Simulation summary

When tetragonal Mo3W2Al (P4/mmm, no. 123) is calculated with r2SCAN+SOC, the volume of the conventional unit cell (Z = 1) is 93.59 Å³.

When hexagonal Zr6RuSi2 (P-62m, no. 189) is calculated with OFR2, the volume of the conventional unit cell (9 atoms) is 174.3 Å³.

When Zr6RuInSi (P-6) is calculated with LDA, the cell volume is 177.6 Å³ and the number of atoms in the cell is 9.

We ran PBE on monoclinic Fe2CoNiB4 (Pm, no. 6) and found that its unit cell volume is 63.07 Å³ and its number of atoms in the cell is 8.

When monoclinic GeSnSTe (C2/m, no. 12) is calculated with HSE06, the unit cell volume is 413.2 Å³ and the number of formula units Z is 4.

When tetragonal ScHfZn4 (P4/mmm, no. 123) is calculated with SOGGA, the conventional cell volume (6 atoms) is 96.65 Å³.

When orthorhombic NaLi2S9 (Imm2, no. 44) is calculated with MACE-MPA-0 (machine-learned potential) (remark: doubtful: it relaxed to a cell whose proportions differ from the given one's by over 8%), the cell volume is 530.3 Å³, the number of atoms in the cell is 24 and the volume per atom is 22.09 Å³.

When trigonal In3AlP4 (P3m1, no. 156) is calculated with LDA, the unit cell volume is 186.9 Å³ and the number of atoms in the cell is 8.

When monoclinic Sr6RhPd (C2/m, no. 12) is calculated with r2SCAN+rVV10, the unit-cell volume (16 atoms) is 665.6 Å³.

We ran rigid-ion Morse (force field) on ZrGeO4 (I41/a) and found that its volume of the conventional unit cell (Z = 4) is 252.9 Å³ and its volume per atom is 10.54 Å³.

When Chevrel-phase PbMo6S8 is calculated with r²SCAN, the unit cell volume (hexagonal axes, 45 atoms) is 867.1 Å³.

We ran PBEsol on monoclinic TaSbO5 (Pm, no. 6) and found that its cell volume (Z = 1) is 96.61 Å³.

We ran r²SCAN on chalcopyrite-type BeSiP2 and found that its unit cell volume (16 atoms) is 267.2 Å³.

When hexagonal KMn2H5 (P-62m, no. 189) is calculated with r²SCAN, the volume of the unit cell is 96.00 Å³, the number of atoms in the cell is 8 and the volume per atom is 12.00 Å³.

We ran MACE-MPA-0 (machine-learned potential) on monoclinic Ba2Mg2ScBi4 (C2/m, no. 12) and found that its unit cell volume is 603.4 Å³ and its number of formula units Z is 2.

We ran r²SCAN on CaLa3Al2 (Pmc21) and found that its unit cell volume is 367.0 Å³ and its number of atoms in the cell is 12.

We ran r²SCAN on monoclinic MnFeSi2 (P21, no. 4) and found that its unit cell volume (8 atoms) is 90.80 Å³ and its volume per atom is 11.35 Å³.

We ran BEEF-vdW on tetragonal Zr5VAu2 (P-4m2, no. 115) (remark: not the ground state) and found that its conventional cell volume is 161.8 Å³ and its number of atoms in the cell is 8.

We ran PBE+D3(BJ) on YSb3Te6 (R3m) and found that its unit cell volume (hexagonal axes) is 954.3 Å³, its number of atoms in the cell is 30 and its volume per atom is 31.81 Å³.

We ran r2SCAN+D3(BJ) on monoclinic HfTiSe4 (C2/m, no. 12) and found that its unit-cell volume (12 atoms) is 282.2 Å³.

When rhombohedral ZrSi7C8 (R3m, no. 160) is calculated with SevenNet-l3i5 (machine-learned potential), the cell volume V (hexagonal axes, 48 atoms) is 538.5 Å³.

When ZrW2C3 (Immm) is calculated with r²SCAN, the unit cell volume is 133.5 Å³, the number of atoms in the cell is 12 and the volume per atom is 11.13 Å³.

When trigonal RbNa5 (P-3m1, no. 164) is calculated with PBEsol, the unit-cell volume is 264.7 Å³, the number of formula units Z is 1 and the volume per atom is 44.12 Å³.

We ran r2SCAN+rVV10 on rhombohedral AlS (R3m, no. 160) and found that its cell volume V (hexagonal axes) is 261.0 Å³ and its number of atoms in the cell is 12.

When orthorhombic K2NaAlP2 (Ibam, no. 72) is calculated with PBE, the unit cell volume (Z = 4) is 618.4 Å³.

When fcc Co is calculated with PBEsol, the unit cell volume (4 atoms) is 41.94 Å³.

We ran PBE on orthorhombic Mo3Ag (Cmmm, no. 65) and found that its unit-cell volume is 129.7 Å³, its number of formula units Z is 2 and its volume per atom is 16.21 Å³.

We ran PBEsol on tetragonal Ta5Hf4Ni (P4/mmm, no. 123) and found that its conventional cell volume (10 atoms) is 184.1 Å³.

We ran r²SCAN on monoclinic NaFe2O2N (Cc, no. 9) and found that its unit-cell volume (24 atoms) is 305.0 Å³.

When orthorhombic Na2CuCdF7 (Imma, no. 74) is calculated with HSE06, the volume of the conventional unit cell (44 atoms) is 590.0 Å³.

We ran PBEsol on cubic LiVPtHg (F-43m, no. 216) and found that its cell volume is 237.9 Å³ and its number of atoms in the cell is 16.

When hexagonal MnBi (P63/mmc, no. 194) is calculated with PBEsol, the unit cell volume (Z = 2) is 87.01 Å³.